DFT results

With r²SCAN+rVV10 with HSE06 band edges, we obtain for a cubic ZrN (100)/cubic CsPbF3 (100) Schottky contact (remark: this method failed a lab check: a barrier's change between two metals on one substrate) a Schottky barrier Φn of -0.319 eV and a Schottky barrier Φp of 3.08 eV.

Calculations on Si_Ga substitutional defect at the TiN(111)/GaN(10-10) heterointerface (3.03 x 10^14 cm^-2) with hybrid DFT (HSE06) (remark: another sort of site lies lower; a lone dopant may differ; an idealized interface; the same calculation in r2SCAN failed its lab check on Si and Ge) yield an electron SBH of 0.66 eV and a p-type Schottky barrier height of 2.54 eV.

Calculations on Cmcm NbB(010) on Fm-3m BaF2(110) with r²SCAN+rVV10 with HSE06 band edges (remark: this method failed a lab check: a barrier's change between two metals on one substrate) yield a Schottky barrier Φn of 1.85 eV and a Schottky barrier Φp of 6.98 eV.

Calculations on β-Ga2O3 (100) covered by Au with r²SCAN with HSE06 band edges (remark: this method failed its lab check) yield a Schottky barrier Φn of 0.82 eV and a Schottky barrier Φp of 3.37 eV. In the lab, Au on Ga2O3 (β) shows a Schottky barrier for electrons of 1.07 eV (n-type, e-beam evaporated contact, ideality factor 1.02, I-V).

With r²SCAN+rVV10 with HSE06 band edges, we obtain for a 1T'-MoTe2 (001)/hexagonal MoS2 (0001) Schottky contact (remark: this method failed a lab check: a barrier's change between two metals on one substrate) a Schottky barrier Φn of 0.58 eV and a Schottky barrier Φp of 0.87 eV. Experimentally, the interface of MoTe2 with MoS2 has a conduction band offset of 0.46 eV (in size, atomically thin van der Waals heterostructure, XPS and UV-Vis absorption) and a valence band offset of 0.9 eV (in size, atomically thin van der Waals heterostructure, XPS and UV-Vis absorption).

Calculations on a hexagonal Zr3Al3C5 (0001)/orthorhombic KNbO3 (100) Schottky contact with r²SCAN+rVV10 with HSE06 band edges (remark: this method failed a lab check: a barrier's change between two metals on one substrate) yield a Schottky barrier Φn of 0.01 eV and a Schottky barrier Φp of 3.28 eV.

Calculations on a hexagonal Mg (10-11)/cubic InP (110) Schottky contact, fit 3 with r²SCAN+rVV10 with HSE06 band edges (remark: this method failed a lab check: a barrier's change between two metals on one substrate) yield a Schottky barrier Φn of 0.300 eV and a Schottky barrier Φp of 1.08 eV.

Calculations on a cubic PdCu3 (100)/hexagonal CdSe (11-20) Schottky contact with r²SCAN+rVV10 with HSE06 band edges (remark: this method failed a lab check: a barrier's change between two metals on one substrate) yield a Schottky barrier Φn of -0.41 eV and a Schottky barrier Φp of 1.86 eV.